DFT results

NpSO<sub>5</sub>, ultrathin sheet, under an in-plane biaxial strain of +1.2% | HISS | largest local magnetic moment (spin contribution) 0.792 μB
CsAcTe2 [R-3m], Sb substituting for Te, 25% Sb | r2SCAN meta-GGA (remark: doubtful) | largest local magnetic moment (spin contribution) 0.650 μB